## P6_3/mmc MoSe2(0001)/P4/nmm Bi2OS2(001) interface
r²SCAN+rVV10 results
interface separation energy: 0.37 J/m^2
shortest distance across the interface: 3.68 Å
interface dipole potential step ΔV: 0.03 eV

## Ibam SiSe2(010)/Fm-3m ZrO2(110) interface
r²SCAN+rVV10 results
interface separation energy: 0.328 J/m^2
shortest distance across the interface: 2.87 Å
interface dipole potential step ΔV: -0.416 eV

## Ir(001) bonded to VN(001) (rock salt type)
r²SCAN+rVV10 results
work of interfacial separation per unit area: 3.23 J/m^2
metal–substrate work of adhesion W_a (not exceeding 2σ_metal): 3.23 J/m^2
contact angle: 95.3 deg
metal–substrate distance: 1.88 Å

## F-43m ZnSe(110)/Fd-3m CoAl2O4(110) interface
r²SCAN+rVV10 results
interface separation energy: 1.07 J/m^2
shortest distance across the interface: 1.95 Å
interface dipole potential step ΔV: 0.144 eV

## Ir(111) on SrF2(110) (fluorite structure)
r²SCAN+rVV10 results
remark: this method failed a lab check: a work of adhesion's change between two substrates
work of interfacial separation per unit area: 0.53 J/m^2
metal–substrate work of adhesion W_a (not exceeding 2σ_metal): 0.53 J/m^2
contact angle: 145 deg

## Pm-3m Ca3PN(100)/I4/mmm Ca4P2O(001) interface, lattice match 2
r²SCAN+rVV10 results
interface separation energy: 1.22 J/m^2
shortest distance across the interface: 2.21 Å
interface dipole potential step ΔV: 0.109 eV

## P63/mmc Cr2AlC(0001) on Pnma SrIn2O4(001)
r²SCAN+rVV10 results
remark: this method failed a lab check: work of separation
interface separation energy: 2.22 J/m^2

## F-43m AlAs(110) on I4/mmm Ba3In2O6(001)
r²SCAN+rVV10 results
interface separation energy: 0.79 J/m^2
shortest distance across the interface: 1.81 Å
interface dipole potential step ΔV: 2.26 eV

## I-42d CuAlS2(101)/P6_3mc ZnO(11-20) interface
r²SCAN+rVV10 results
interface separation energy: 1.26 J/m^2
shortest distance across the interface: 1.76 Å
interface dipole potential step ΔV: 0.380 eV

## P6/mmm TaB2(10-11)/P4_2/nmc ZrO2(100) interface
r²SCAN+rVV10 results
remark: this method failed a lab check: work of separation
interface separation energy: 1.68 J/m^2

## P6/mmm TaB2(0001)/Fm-3m K2SiF6(111) interface
r²SCAN+rVV10 results
remark: this method failed a lab check: work of separation
interface separation energy: 0.280 J/m^2

## Pnma GdGaO3(001)/Fm-3m Mg2Si(110) interface
r²SCAN+rVV10 results
interface separation energy: 1.83 J/m^2
shortest distance across the interface: 1.92 Å
interface dipole potential step ΔV: -0.330 eV

## Fm-3m Cu(111)/R3c Ag3AsS3(11-20) interface
r²SCAN+rVV10 results
remark: this method failed a lab check: work of separation
interface separation energy: 1.47 J/m^2

## Li(110) on W-ended W2B(001) (CuAl2 structure)
r²SCAN+rVV10 results
work of interfacial separation per unit area: 2.32 J/m^2
metal–substrate work of adhesion W_a (not exceeding 2σ_metal): 1.10 J/m^2
contact angle: 0 deg
metal–substrate distance: 2.34 Å

## P6_3/mmc ZrNi3(10-10)/Fm-3m VN(100) interface
r²SCAN+rVV10 results
interface separation energy: 2.61 J/m^2
shortest distance across the interface: 1.89 Å
Φ(ZrNi3) − Φ(VN): 1.16 eV

## P4/mmm TaRu(111) on I4/m Zr5Te4(110)
r²SCAN+rVV10 results
interface separation energy: 2.47 J/m^2
shortest distance across the interface: 2.53 Å
Φ(TaRu) − Φ(Zr5Te4): 0.92 eV